Simulation summary

formula & space group & theory & result \\
\hline
ordered BaIn$_{0.5}$Ga$_{0.5}$Bi & Pm & PET-MAD-S 1.6 (machine-learned potential) & unit cell volume (6 atoms) 214.8 Å³ \\
bcc Co & - & r2SCAN & unit cell volume (2 atoms) 21.94 Å³ \\
SrCo$_{2}$Ge$_{2}$ & I4/mmm & PBE & volume of the conventional unit cell 178.3 Å³; number of formula units Z 2; volume per atom 17.83 Å³ \\
NiAgAu$_{2}$In$_{2}$ & P3m1 & HSEsol & unit cell volume (Z = 1) 102.6 Å³ \\
PrTm$_{4}$OsTe$_{4}$ & Cm & r2SCAN+rVV10 & cell volume V (20 atoms) 575.4 Å³ \\
Hg5Zn3S4Se4 & Cm & Stillinger-Weber (force field) & volume of the unit cell 783.0 Å³; number of formula units Z 2 \\
Y$_{5}$S$_{6}$ & C2/m & PET-OMat-S (machine-learned potential) & cell volume 502.9 Å³; number of atoms in the cell 22 \\
NaCu$_{3}$O$_{2}$ & R-3m & SevenNet-l3i5 (machine-learned potential) & unit-cell volume (hexagonal axes, Z = 3) 269.8 Å³ \\
Fr2PuO4 & I4/mmm & r2SCAN+U & cell volume 301.1 Å³; number of atoms in the cell 14; volume per atom 21.51 Å³ \\
diamond-cubic Ge & Fd-3m & r2SCAN & unit cell volume 182.7 Å³; number of atoms in the cell 8 \\
NiCoO(PO4) & C2/c & r2SCAN & volume of the conventional unit cell (32 atoms) 323.5 Å³ \\
K2Co(CO3)2 & P-1 & r2SCAN+rVV10 & unit cell volume 128.7 Å³; number of atoms in the cell 11; volume per atom 11.70 Å³ \\
Ni$_{4}$CuAgIn$_{6}$ & P2/m & PET-OMat-S (machine-learned potential) & cell volume 224.2 Å³; number of atoms in the cell 12; volume per atom 18.69 Å³ \\
TiRuO4 & Pmn21 & MACE-MPA-0 (machine-learned potential) & unit cell volume (12 atoms) 130.6 Å³ \\
zinc-blende GeC & F-43m & GFN1-xTB (tight binding) & unit cell volume 99.36 Å³; number of formula units Z 4; volume per atom 12.42 Å³ \\
Na$_{2}$PdS$_{2}$ & Cmc2$_{1}$ & r2SCAN & cell volume V (Z = 4) 395.9 Å³; volume per atom 19.80 Å³ \\
Ti5Nb & P2/m & HSE06 & conventional cell volume (6 atoms) 104.4 Å³ \\
CsReO$_{4}$ & Cmc2$_{1}$ & PBE0 & unit-cell volume 2201 Å³; number of atoms in the cell 96 \\
CdSnSeBr$_{2}$ & Cmcm & r2SCAN+rVV10 & unit cell volume (Z = 4) 564.6 Å³ \\
GeSi$_{5}$C$_{5}$Sn & P3m1 & PBE & cell volume V (12 atoms) 153.5 Å³ \\
TiZrSnS$_{2}$Se$_{4}$ & Cm & rVV10 & unit cell volume 441.7 Å³; number of formula units Z 2 \\
CaPbMo$_{2}$O$_{8}$ & I-4 & PBEsol & unit-cell volume 330.6 Å³; number of atoms in the cell 24; volume per atom 13.78 Å³ \\
Na$_{7}$Ir$_{8}$O$_{24}$ & R3 & r2SCAN & unit cell volume (hexagonal axes, 117 atoms) 1508 Å³; volume per atom 12.89 Å³ \\
K$_{2}$MnI$_{2}$Br$_{4}$ & C2/m & r2SCAN+U+rVV10 & volume of the unit cell 580.1 Å³; number of atoms in the cell 18 \\
Ba$_{3}$SrTa$_{2}$O$_{9}$ & P-3m1 & MACE-MPA-0+D3(BJ) (machine-learned potential) & unit cell volume 236.0 Å³; number of formula units Z 1 \\
UCo$_{2}$B$_{2}$ & I4/mmm & r2SCAN & unit-cell volume 115.1 Å³; number of formula units Z 2 \\
CaMg$_{2}$S$_{3}$ & Immm & PBEsol & volume of the conventional unit cell 229.2 Å³; number of formula units Z 2 \\
Tl$_{2}$PuI$_{4}$Br$_{2}$ & P-1 & r2SCAN+U & volume of the unit cell 379.6 Å³; number of formula units Z 1 \\
ordered RbAu$_{3}$Si$_{0.5}$Ge$_{0.5}$ & R3m & PBE0 & volume of the unit cell (hexagonal axes, 30 atoms) 727.9 Å³ \\
V$_{6}$In$_{2}$N & Fm-3m & r2SCAN-L & unit cell volume 500.0 Å³; number of formula units Z 4 \\
spinel Si$_{3}$N$_{4}$ & - & PBE & cell volume (56 atoms) 473.4 Å³ \\
Hf$_{2}$ZrSnS$_{8}$ & I-42m & PET-MAD-S 1.6 (machine-learned potential) & conventional cell volume (24 atoms) 500.5 Å³ \\